Computed values

orthorhombic TaCuKRbSe4 (F222, no. 22)
functional: r2SCAN+rVV10
magnetic moment: 0.00 μB/formula unit

monoclinic Ti2In3FeO10 (P21, no. 4)
functional: r2SCAN+U
total spin moment: 0.00 μB/formula unit

hexagonal Al5InBa5 (P-6m2, no. 187)
functional: DFT (r2SCAN)
M_tot: 0.86 μB per formula unit

NaFe2VN4 (Pmn21)
functional: DFT (r2SCAN)
total spin moment: 0.00 μB/formula unit

trigonal LaGeSbO6 (P312, no. 149)
functional: hybrid DFT (HSE06)
total magnetic moment: 0.00 μB/formula unit

rhombohedral BiAgSbTe4 (R3m, no. 160)
functional: r2SCAN+D4
net magnetic moment: 0.00 μB/formula unit

monoclinic YLiC3Te2 (P21/m, no. 11)
functional: DFT (r2SCAN)
net moment per formula unit: 0.00 μB

orthorhombic Sm2Se2S (Pnma, no. 62)
functional: r2SCAN+rVV10
remark: 4f moments left out
total magnetic moment: 0.00 μB/formula unit

LiDyOSe (P4/nmm)
functional: r2SCAN+rVV10
remark: 4f moments left out
total magnetic moment per formula unit: 0.00 μB

orthorhombic NH4Li2Be2F7 (Pnma, no. 62)
functional: r2SCAN+rVV10
magnetic moment: 0.00 μB/formula unit

VZn2In (P4/mmm)
functional: DFT (r2SCAN)
total spin moment: 0.00 μB per formula unit

RaGaSiH (P3m1)
functional: DFT (r2SCAN)
magnetic moment: 0.00 μB/formula unit

thortveitite-type Y2Si2O7
functional: DFT-LDA
total spin moment: 0.00 μB/formula unit

tetragonal PtOs3 (I4/mmm, no. 139)
functional: DFT (r2SCAN)
total magnetic moment per formula unit: 0.00 μB

cubic AuPtNb6 (Pm-3, no. 200)
functional: DFT (r2SCAN)
net magnetic moment: 0.00 μB/formula unit

hexagonal Zr5Ge4 (P63/mcm, no. 193)
functional: DFT (r2SCAN)
M_tot: 0.00 μB per formula unit

FeOCl (P2/c)
functional: rev-vdW-DF2
total magnetic moment per formula unit: 0.00 μB

orthorhombic Fe2RuCuSr2Si4 (C222, no. 21)
functional: r2SCAN+rVV10
remark: another spin order may be lower
net magnetic moment per f.u.: 4.66 μ_B

cubic WZnPb2O6 (Fm-3m, no. 225)
functional: DFT (r2SCAN)
total magnetic moment: 0.00 μB/formula unit

cubic Ba4Ge15Si8 (Pm-3n, no. 223)
functional: DFT (r2SCAN)
net moment per formula unit: 0.00 μB

NaPbCu2Cl6 (P1)
functional: r2SCAN+U+rVV10
magnetic moment: 1.0 μB per formula unit

tetragonal RuLaSi (P4/nmm, no. 129)
functional: DFT (r2SCAN)
total spin moment per formula unit: 0.00 μB

cubic MgAc2SiO6 (Fm-3m, no. 225)
functional: hybrid DFT (HSE06)
net magnetic moment: 0.00 μB/formula unit

monoclinic V2RuAuO7 (C2, no. 5)
functional: DFT (PBE)
remark: another spin order may be lower
total spin moment per formula unit: 1.00 μB

tetragonal RhZr3 (I-42m, no. 121)
functional: DFT (r2SCAN)
magnetic moment per formula unit: 0.26 μB

monoclinic Ti3AlS6 (C2/m, no. 12)
functional: DFT (r2SCAN)
net magnetic moment: 0.00 μB/formula unit

Zr2RhPt9 (P4/mmm)
functional: DFT (r2SCAN)
net magnetic moment per f.u.: 0.00 μ_B

tetragonal AgTi (I41/amd, no. 141)
functional: DFT (r2SCAN)
remark: another spin order may be lower
net moment per formula unit: 1.64 μB

tetragonal AuAgRb2I6 (I4/mmm, no. 139)
functional: r2SCAN+rVV10
net moment: 0.00 μB/formula unit

cubic InAgPdMn (F-43m, no. 216)
functional: DFT (r2SCAN)
remark: another spin order may be lower
magnetic moment: 4.42 μB per formula unit

orthorhombic UMgCsF6 (Imma, no. 74)
functional: r2SCAN+U
magnetic moment: 0.00 μB per formula unit

cubic CeB6 (Pm-3m, no. 221)
functional: DFT (PBE)
remark: other calculations of this phase find no net moment
total magnetic moment per formula unit: 0.65 μB